[MACE-MPA-0 (machine-learned potential)] Mo2Ru2NiSi4 (space group P3m1) (remark: doubtful: it relaxed to a cell whose proportions differ from the given one's by over 8%): volume of the unit cell (9 atoms) = 140.0 Å³
[r2SCAN+rVV10] Pd(SeO3)2 (space group P21/c): cell volume V (Z = 2) = 250.9 Å³
[DFT-r2SCAN] Ba3Pa2As2O5 (space group I4/mmm, No. 139): unit-cell volume (24 atoms) = 545.5 Å³, volume per atom = 22.73 Å³
[DFT-PBEsol] Ag2CdSiTe4 (space group I-42m, No. 121): volume of the conventional unit cell (Z = 2) = 488.3 Å³
[DFT-PBEsol] La3Y2LuO9 (space group P3m1, No. 156): unit-cell volume = 217.2 Å³, number of formula units Z = 1, volume per atom = 14.48 Å³
[DFT-PBE] NaCuZrS3 (space group Cmcm, No. 63): unit-cell volume = 478.6 Å³, number of formula units Z = 4, volume per atom = 19.94 Å³
[DFT (LDA)] MoSSe (space group P-6m2): volume of the conventional unit cell (Z = 2) = 109.0 Å³
[optB88-vdW] ScSI (space group R-3m, No. 166): unit cell volume (hexagonal axes) = 497.5 Å³, number of formula units Z = 6
[LDA+U] Hg2Zn2SSe3 (space group R3m): unit cell volume (hexagonal axes) = 564.4 Å³, number of formula units Z = 3, volume per atom = 23.52 Å³
[PET-OMAD-S (machine-learned potential)] Hf2TiN3 (space group I4/mmm, No. 139): volume of the unit cell = 129.6 Å³, number of formula units Z = 2
[DFT-r2SCAN] La9Co2NiBi3 (space group P-3m1): cell volume V = 459.3 Å³, number of atoms in the cell = 15
[MACE-MPA-0 (machine-learned potential)] Y4PSb3 (space group Cmmm, No. 65): unit cell volume = 450.2 Å³, number of formula units Z = 2
[r2SCAN+rVV10] Pb2CdSnSe4 (space group R-3m): conventional cell volume (hexagonal axes) = 642.2 Å³, number of atoms in the cell = 24
[B3LYP] CaY2F8 (space group C2/m, No. 12): unit cell volume (22 atoms) = 355.2 Å³
[r2SCAN+rVV10] Y2MoO3(SeO3)3 (space group P-1): cell volume V (Z = 2) = 466.2 Å³
[DFT-PBE] Ca2AgGa (space group Amm2): cell volume V = 218.0 Å³, number of atoms in the cell = 8, volume per atom = 27.25 Å³
[r2SCAN+rVV10] germanium monoxide (GeO) (space group P4/nmm, No. 129): cell volume (4 atoms) = 54.36 Å³
[DFT-PBEsol] CdZnTe2 (space group P3m1): unit cell volume = 248.6 Å³, number of atoms in the cell = 8
[DFT-HSE06] Ga4P3Bi (space group I-42m, No. 121): volume of the conventional unit cell = 363.9 Å³, number of atoms in the cell = 16, volume per atom = 22.74 Å³
[DFT-PBEsol] Fe2SeTe (space group Pmmn, No. 59): unit cell volume = 128.4 Å³, number of formula units Z = 2
[PET-OMat-S (machine-learned potential)] lead zirconate (PbZrO3) (space group Amm2, No. 38): unit cell volume = 149.9 Å³, number of atoms in the cell = 10, volume per atom = 14.99 Å³
[DFT-PBE] Sr2NbSnO6 (space group P4/mmm): cell volume = 148.7 Å³, number of atoms in the cell = 10
[HISS] InAlP2 (space group C2/m, No. 12): unit cell volume = 143.5 Å³, number of formula units Z = 2
[r2SCAN+rVV10] ZnAl6As4S4 (space group I-4m2): cell volume (60 atoms) = 1329 Å³